DFT results

At the PBEsol level, Hf_Ta in Ta₂NbIn₂Se₆ (C2) (1 out of 6) shows a substitution energy of -0.75 eV.
According to r2SCAN+SOC, As_Ge in Rb₂CdGe (Cmcm) (1 out of 8) (remark: doubtful: it includes the strain energy of another functional's geometry) has a substitution energy of -0.88 eV.
At the MS1 level, Pb_Ru in CsCl-type ruthenium monoaluminide (1 out of 16) (remark: doubtful: it includes the strain energy of another functional's geometry) shows a substitution energy of 2.03 eV.
At the r2SCAN+SOC level, Sc_As in Ag₃AsO₄ (silver orthoarsenate) (P4̄3n) (1 out of 4) shows a substitution energy of -2.44 eV.
According to PBEsol, C_Ge in HfTi₉Ge₆ (P312) (1 out of 12) has a substitution energy of 2.00 eV.
According to r2SCAN+SOC, Cd substituting for Ru (site 1 of 3) in Ru7B3 (P63mc) (1 in 28) (remark: doubtful: it includes the strain energy of another functional's geometry) has a substitution energy of 1.51 eV.
At the PBEsol level, Sb substituting for Sn (site 3 of 3) in AuCuSn2 (P-1) (1 in 12) shows a substitution energy of 0.23 eV.
At the HSE06 level, As_Sn in Ta₃Sn (P4/mmm) (1 out of 8) shows a substitution energy of -0.25 eV.
According to HSE06, Zn_Cu in AgCu₂I₄ (P4̄2m) (1 out of 8) (remark: doubtful: it includes the strain energy of another functional's geometry) has a substitution energy of -1.71 eV.
At the r²SCAN level, Se_P in BaPdCu₅P₂ (P4/mmm) (1 out of 8) shows a substitution energy of -0.19 eV.
At the HSE06 level, Si_Al in YbAl₂ (ytterbium dialuminide) (Fd3̄m) (1 out of 16) (remark: doubtful: it includes the strain energy of another functional's geometry) shows a substitution energy of 0.01 eV.
According to r²SCAN, Ag_Fe (next to 8 Fe) in Fe₉PtNi₂ (P4/mmm) (1 out of 18) (remark: doubtful: it includes the strain energy of another functional's geometry) has a substitution energy of 2.28 eV.
According to HSE06, Cl_Se (site 1 of 2) in Cu₂HgSnSSe₃ (Cm) (1 out of 12) (remark: doubtful: it includes the strain energy of another functional's geometry) has a substitution energy of 0.51 eV.
According to HSE06, Pb_Cu in SrYCuSe₃ (Cmcm) (1 out of 6) (remark: doubtful: it includes the strain energy of another functional's geometry) has a substitution energy of 3.57 eV.
At the PBEsol level, Bi substituting for Sn in AuSnInSe3 (Cmcm) (1 in 6) (remark: doubtful) shows a substitution energy of 0.68 eV.
According to PBEsol, Se_P in InAl₄PAs₄ (Cm) (1 out of 5) has a substitution energy of 0.51 eV.
According to optB88-vdW, Au substituting for Pd (6-fold site) in MgPd3O6 (Cmmm) (1 in 12) (remark: doubtful: it includes the strain energy of another functional's geometry) has a substitution energy of 2.00 eV.
At the r²SCAN level, Fe substituting for Pt in Ca3PtZn3 (P-1) (1 in 4) shows a substitution energy of 3.19 eV.
At the PBEsol level, Si_In in Pd₂ZnIn (P4/mmm) (1 out of 8) shows a substitution energy of 0.26 eV.
At the r2SCAN+rVV10 level, Pt substituting for Zn in Ba2ZnO3 (C2/c) (1 in 4) shows a substitution energy of 3.47 eV.
According to PBEsol, As_Ir in IrO₂ (iridium dioxide) (Pa3̄) (1 out of 16) has a substitution energy of -0.25 eV.
According to PBEsol, C_O (4-fold site) in bridgmanite (magnesium metasilicate) (1 out of 24) has a substitution energy of 8.96 eV.
According to SevenNet-l3i5 (machine-learned potential), Pb_In (next to 2 As and 2 P) in In₂Ga₄PAs₅ (Cm) (1 out of 6) has a substitution energy of 0.88 eV.
At the MACE-MPA-0 (machine-learned potential) level, Fe_Co in MgLa₂CoC (P4/mmm) (1 out of 6) shows a substitution energy of 0.07 eV.